Task: estimate the r2SCAN meta-GGA result for Ag₆Ni₂RhAu₃ in Cmmm.
Answer: cell volume V 381.6 Å³, number of formula units Z 2 and volume per atom 15.90 Å³

Task: estimate the PET-OMat-S (machine-learned potential) result for Ti8Mn2Co5Rh in I4/mmm.
Answer: cell volume V 429.5 Å³ and number of atoms in the cell 32

Q: What does r2SCAN meta-GGA give for rhombohedral V₂O₃?
A: The cell volume V (hexagonal axes, 30 atoms) is 300.1 Å³ and the volume per atom is 10.00 Å³.

Q: What does r2SCAN+rVV10 give for C₁₀H₂₄N₂NiO₆ in C2?
A: The cell volume V is 731.9 Å³ and the number of formula units Z is 2.

Q: What does r2SCAN+rVV10 give for C₄H₃CuI₂N₂ in P2₁/c?
A: The cell volume V (48 atoms) is 746.4 Å³.

Task: estimate the PBE+D3(BJ) result for NbCl₅ in Cmcm.
Answer: cell volume V (Z = 4) 621.3 Å³

Q: What does DFT (PBEsol) give for ScZr₂Rh₄Zn in R3̄m?
A: The cell volume V (hexagonal axes, 24 atoms) is 383.0 Å³ and the volume per atom is 15.96 Å³.

Task: estimate the bond-order (force field) result for wurtzite ZnTe in P63mc.
Answer: cell volume V (4 atoms) 109.6 Å³ and volume per atom 27.41 Å³